Computed values

According to r2SCAN meta-GGA, La<sub>4</sub>PdSi<sub>3</sub> (space group #25) has a calculated E<sub>gap</sub> of 0.00 eV. According to r2SCAN meta-GGA, Mg<sub>2</sub>TaN<sub>3</sub> (space group #15) has an energy above the ground-state hull of 0.0 meV atom⁻¹, a cohesive energy of 5.61 eV/atom, a density of 6.14 g/cm3 and a formation energy with SOC of -1.320 eV/atom. At the r2SCAN meta-GGA level, Sr<sub>3</sub>Zn<sub>5</sub> (space group #12) shows a heat of formation of -0.14 eV/atom. At the r2SCAN meta-GGA level, CaLaCu<sub>10</sub> (space group #47) shows a magnitude of C<sub>Q</sub>(La) of 51.3 MHz and a highest nuclear quadrupole resonance frequency of lanthanum of 11.0 MHz. According to r2SCAN meta-GGA, Pt<sub>6</sub>Ga<sub>8</sub>Si (space group #148) has a G-modulus of 46.0 GPa, a modulus of elasticity of 126 GPa, a negative ratio of transverse to axial strain of 0.37, a density of 12 g/cm3, a bulk modulus of 155 GPa and a universal anisotropy index A^U of 0.12. At the r2SCAN meta-GGA level, LaAu (space group Cmcm) (remark: metallic, and in good metals electrons carry most of the heat) shows an electronic heat conductivity λ<sub>e</sub> at room temperature by the Wiedemann–Franz–Lorenz law of 31 W/(m·K), a Pugh's ratio B/G of 3.96, a speed of longitudinal sound waves of 3.06 km s⁻¹, a transverse elastic wave velocity v<sub>t</sub> of 1.33 km s⁻¹, a v<sub>m</sub> of 1.50 km s⁻¹, a Debye characteristic temperature of 148 K and a κ<sub>min</sub> of 0.35 W/(m·K). At the r2SCAN+rVV10 level, the (0001) surface of Ag3Br4 (space group R-3m) shows a surface formation energy of 0.13 J m-2. At the r2SCAN with HSE06 band edges level, arsenic substituting for selenium (As<sub>Se</sub>) in Na<sub>2</sub>Se<sub>3</sub> (sodium triselenide) (space group #62) (site 4c at 0.38 0.25 0.2, in the growth that favours it most) shows a midgap formation energy of 0.94 eV. At the GGA-PBEsol level, Ga<sub>2</sub>AlP<sub>2</sub>As (space group #119) (at 3 GPa) (remark: without LO-TO splitting) shows a highest-frequency Γ mode without LO–TO splitting of 446 cm-1. According to r2SCAN+rVV10, Sr<sub>2</sub>LaPaS<sub>6</sub> (space group #146) has a density of states effective mass for electrons of 29 m₀, an effective density of states in the conduction band at room temperature of 3.9e+21 cm⁻³, a ΔE to next CB of 0.16 eV, a hole effective mass m<sub>h</sub>* of 5.5 m₀, a hole density-of-states effective mass of 14 m₀ and a hole effective density of states (Nv) at room temperature of 1.3e+21 cm⁻³. According to r2SCAN+rVV10 with HSE06 band edges, Fm-3m TaC(100) on Pnma LaScO3(100) (remark: this method failed a lab check: a barrier's change between two metals on one substrate) has an electron barrier height of 1.74 eV and a hole barrier height of 4.10 eV. According to mBEEF, SnMo<sub>2</sub>S<sub>5</sub>Se (space group #8) (-1% biaxial strain in the (001) plane) has a calculated E<sub>gap</sub> of 0.00 eV. At the r2SCAN meta-GGA level, V3W2 (space group C2/m) shows a volume per atom of 14.3 Å³ per atom. According to r2SCAN+rVV10 with HSE06 band edges, P-3m1 SnSe2(0001) on P63mc ZnO(0001)A has a hole barrier from SnSe<sub>2</sub> into ZnO of -0.07 eV and an electron barrier from ZnO into SnSe<sub>2</sub> of -1.33 eV. According to GGA-PBEsol, BaHSI (space group P63mc) has a softest optical mode frequency at q = 0 (negative if unstable) of 29.62 cm-1, an average ε<sub>∞</sub> of 3.639, a direction-averaged n(0) of 1.908 and a signed birefringence (n<sub>ε</sub> − n<sub>ω</sub>) of -0.048. According to r2SCAN+rVV10, BaU<sub>2</sub>Te<sub>5</sub> (space group #140) has a largest magnetic moment from the spin density integrated over an atomic sphere of 2.15 Bohr magnetons, a mean spin-splitting energy over the uppermost 1 eV of the occupied bands of 0.040 eV, a mean spin splitting ⟨ΔE<sub>s</sub>⟩ of the empty bands (lowest 1 eV) of 0.026 eV and an energy of the lowest competing magnetic order relative to the lowest altermagnetic order of -0.4 meV per magnetic atom. At the HSE06+SOC level, conduction-band electrons in Sn(AsO<sub>4</sub>)F (space group #62) shows a thermoelectric power at room temperature and a carrier density of 1e+18 cm⁻³ of -369 μV K⁻¹, a thermoelectric power at room temperature and a carrier density of 1e+19 cm⁻³ of -182 μV K⁻¹ and a thermoelectric power at room temperature and a carrier density of 1e+20 cm⁻³ of -53 μV K⁻¹. At the r2SCAN meta-GGA level, La2Ni2Al (space group Cmmm) shows an average Bader volume of La of 22.8 Å³, an average Bader volume of Ni of 19.0 Å³ and an average Bader volume of Al of 25.3 Å³. At the r2SCAN+U level, KNiAl2(PO4)3·2H2O (space group C2/c) shows a nearest-neighbour bond length d(H–O) of 0.98 Å, a nearest-neighbour bond length d(P–O) of 1.52 Å, a nearest-neighbour bond length d(Al–O) of 1.77 Å, a nearest-neighbour bond length d(Ni–O) of 2.00 Å and a nearest-neighbour bond length d(K–O) of 2.80 Å. According to r2SCAN meta-GGA, Nb<sub>6</sub>RuPd (space group #200) has a Nb-4d N(E<sub>F</sub>) per eV per Nb atom of 0.73, a Ru-4d N(E<sub>F</sub>) per eV per Ru atom of 0.26 and a Pd-4d N(E<sub>F</sub>) per eV per Pd atom of 0.51. At the r2SCAN+rVV10 level, Cd<sub>4</sub>TeSe<sub>3</sub> (space group #215) shows a C11 of 61.3 GPa, a C12 of 45.5 GPa and a C44 of 20.6 GPa. At the r2SCAN shifted to the HSE06 gap level, TiGeO<sub>4</sub> (space group #65) shows a direct-transition absorption onset at α = 1 × 10⁴ cm⁻¹ of 3.60 eV, a calculated absorption edge offset above E<sub>g</sub> of 0.70 eV, a direct-transition absorption onset at α = 10 × 10⁴ cm⁻¹ of 4.72 eV, a direct optical absorption coefficient α at λ = 589 nm of 0.00 per μm and an ideal solar cell efficiency for a 0.5 μm thick absorber with direct absorption only of 1.2 %. At the r2SCAN+rVV10 with HSE06 band edges level, P4/mmm TaRu(110) on P63/mmc WSe2(0001) (remark: this method failed a lab check: a barrier's change between two metals on one substrate) shows an electron barrier height of 0.615 eV and a hole barrier height of 0.801 eV. At the r2SCAN meta-GGA level, BaSrSn (space group Pnma) (at 600 K) shows a third- to second-order force ratio F<sub>3</sub>/F<sub>2</sub> in percent at classical thermal displacements of 28, a percent 4-phonon contribution to τ⁻¹ of heat-carrying phonons of 17 and a coherences' conductivity κ<sub>C</sub> as a percentage of total lattice thermal conductivity of 23. At the r2SCAN+DMFT at 600 K with a fixed double counting level, HfMnSiH (space group #129) (double counting: fixed, bands: r2scan, kelvin: 600) shows a magnetic-ion PDOS normalized to the total DOS at the poorer DMFT gap edge (0 when the gap is absent or determined by a wide band) of 0.00 %. At the r2SCAN meta-GGA level, V2FePd (space group P4/mmm) shows a nearest-neighbour bond length d(V–Fe) of 2.47 Å and a Pd–Pd nearest-neighbor distance of 2.71 Å. At the r2SCAN meta-GGA level, CsVP<sub>2</sub>S<sub>7</sub> (space group #5) (at 300 K) shows a median group speed of heat-carrying modes in the direction of best heat conduction of 1.2 km s⁻¹ and a median lifetime of the phonons responsible for heat conduction along the easiest heat-flow direction of 1.5 ps. According to r2SCAN meta-GGA, NbW<sub>4</sub>Mo<sub>3</sub> (space group #47) has a real part of the dielectric function at 633 nm of -1.2 and an imaginary part of the dielectric function at 633 nm of 27. According to r2SCAN meta-GGA, CsHgZnF<sub>6</sub> (space group #74) has a g(E<sub>F</sub>) of 0.28 per eV per atom. According to r2SCAN meta-GGA, YSc<sub>3</sub>S<sub>6</sub> (space group #11) (at 600 K) has a third- to second-order force ratio F<sub>3</sub>/F<sub>2</sub> in percent at classical thermal displacements of 23, a percent 4-phonon contribution to τ⁻¹ of heat-carrying phonons of 11 and a coherences' conductivity κ<sub>C</sub> as a percentage of total lattice thermal conductivity of 27. At the r2SCAN meta-GGA level, In<sub>4</sub>As<sub>3</sub>P (space group #25) shows an electronic part of the relative permittivity (ε<sub>el</sub>) of 12.07. At the r2SCAN meta-GGA level, a BaBiO<sub>2</sub>Cl(130) slab (space group #63) (outermost layer BiO<sub>2</sub>Cl, subsurface Ba) shows a surface formation energy of 0.38 J m-2.